Computed values

intermetallic Ba3Sr4Ca5 in P-1
functional: r2SCAN
shear modulus: 5.5 GPa
Young's modulus: 14.1 GPa
Poisson ratio: 0.29
density: 2.47 g/cm³
hydrostatic bulk modulus: 11.0 GPa
universal anisotropy index: 1.7

AgCu2PS4 in Pmn2_1
functional: r2SCAN
shear modulus: 28 GPa
Young's modulus: 75 GPa

lead tin oxide (Pb2SnO4) in Pbam
functional: r²SCAN+rVV10
shear modulus: 16 GPa
Young's modulus: 43 GPa

manganese nickel silicide (Mn4NiSi5) in P2_12_12_1
functional: r2SCAN
shear modulus: 99 GPa
Young's modulus: 250 GPa

PtAlCrO6 in P42nm
functional: r2SCAN
shear modulus: 118 GPa
Young's modulus: 306 GPa
Poisson ratio: 0.29
density: 7.07 g/cm³
hydrostatic bulk modulus: 247 GPa
universal anisotropy index: 2.0

silver gallium aluminum oxide (Ag2GaAlO4) in C2/m
functional: r2SCAN
shear modulus: 55 GPa
Young's modulus: 150 GPa

sodium iridium sulfide (NaIrS2) in R-3m
functional: r2SCAN
shear modulus: 43 GPa
Young's modulus: 108 GPa

SrTe2O7 in P2/c
functional: r2SCAN
shear modulus: 16 GPa
Young's modulus: 44 GPa

EuAl2Ge2 in P-3m1
functional: r2SCAN
shear modulus: 43.4 GPa
Young's modulus: 106 GPa
Poisson ratio: 0.22
density: 5.27 g/cm³
hydrostatic bulk modulus: 62.4 GPa
universal anisotropy index: 0.32

intermetallic Ti4CrCo3 in P4/mmm
functional: r2SCAN
shear modulus: 88.5 GPa
Young's modulus: 222 GPa
Poisson ratio: 0.26
density: 6.43 g/cm³
hydrostatic bulk modulus: 151 GPa
universal anisotropy index: 0.02

intermetallic V6IrGa in Pm-3
functional: r2SCAN
shear modulus: 101 GPa
Young's modulus: 263 GPa
Poisson ratio: 0.30
density: 8.79 g/cm³
hydrostatic bulk modulus: 219 GPa
universal anisotropy index: 0.17

Sc5Se4S in I4/m
functional: r2SCAN
shear modulus: 48 GPa
Young's modulus: 122 GPa